zirconium palladium indium phosphide Zr2Pd2InP (space group I-42d), +1.5% biaxial strain parallel to (100) by HSE -> theoretical direct gap Eg,dir 0.634 eV, median photon energy of the optical transitions 2.771 eV
Ag2SnGeS4 (space group Pmn21), holes by HSE06+SOC -> maximum power factor divided by relaxation time at 300 K 24 ×10¹⁰ W/(m K² s), maximum power factor divided by relaxation time at 600 K 51 ×10¹⁰ W/(m K² s), maximum power factor divided by relaxation time at 900 K 69 ×10¹⁰ W/(m K² s)
WPd12In3 (space group P4/mmm) by r²SCAN -> tungsten electric field gradient (Vzz) 3.70 ×10²¹ V/m², asymmetry parameter of the electric field gradient at W 0.00
ordered Ge0.75Si0.25Te (space group Pmn21) by r²SCAN+rVV10 -> enthalpy of formation 0.04 eV atom⁻¹
RhPt2 intermetallic (space group P-3m1) by r²SCAN (remark: without LO-TO splitting) -> maximum zone-center phonon frequency (no LO-TO splitting) 204 cm⁻¹
WB2 on Ge(110) by r²SCAN with HSE06 band edges (remark: this method failed its lab check) -> Schottky barrier Φn 0.57 eV, Schottky barrier Φp 0.08 eV
GaAl2P2As (space group Imm2) by PET-OMAD-S (machine-learned potential) -> polycrystalline shear modulus in the Voigt-Reuss-Hill approximation 41.01 GPa, Hill Young's modulus EH 104.3 GPa, ν (Hill average) 0.272, empirical Vickers hardness estimate 6.193 GPa, isotropic aggregate VP 6.196 km s⁻¹, S-wave velocity of the polycrystalline material 3.468 km s⁻¹
C14H18Au2Cl4N2 (space group C2/m), +1.5% (001) biaxial strain, out-of-plane dimension fixed by r²SCAN+D3(BJ) (remark: doubtful) -> electron band mass 1.62 m_0
ZnNi2ZrO5 (space group P21/c) by r²SCAN+U -> ρ 6.11 g/cm3, energy relative to the most stable decomposition products 66 meV per atom
TaAl intermetallic (space group Cmcm) by PET-OMAD-S (machine-learned potential) -> min. optical phonon freq. at Γ (imag. as negative) 81.18 cm⁻¹
NbRh6Zn5 (space group Cmmm) by r²SCAN -> worst-axis resistivity scaling figure of merit ρ0 × λ 21.6 ×10⁻¹⁶ Ω m²
TiWRuC (space group P-6m2) by SevenNet-l3i5 (machine-learned potential) -> min. optical phonon freq. at Γ (imag. as negative) 45.87 cm⁻¹
yttrium cobalt antimonide Y6Co2Sb (space group Immm) by r²SCAN -> enthalpy of formation -0.33 eV atom⁻¹
barium zirconium selenide Ba3Zr2Se7 (space group I4/mmm), (101) surface, top layer a half-occupied layer of Ba, then Se, from the bulk band edges by r²SCAN+rVV10 -> surface ionization energy 4.34 eV
BaCa2Si3O9 (space group P-1), Li on Ca's site, site 2i at 0.27 0.22 0.49, in the growth that favours it most by r²SCAN with HSE06 band edges (remark: further charges may be stable) -> formation energy ΔEf with the Fermi level at the center of the bandgap 0.11 eV
manganese zirconium tin oxide MnZrSnO6 (space group P42nm) by r²SCAN+U -> K/μ 2.08, compressional wave velocity 7.78 km s⁻¹, transverse wave speed cT 4.21 km s⁻¹, mean sound velocity vm 4.70 km s⁻¹, Debye temperature 622 K, minimum lattice thermal conductivity κ_min 1.8 W/(m·K)